DFT results

| crystal | space group | theory | linear specific heat coefficient γ [mJ/(mol K²)] |
|---|---|---|---|
| Ni₂Al₃ | I4/mmm | PBEsol+DMFT | 3.170 |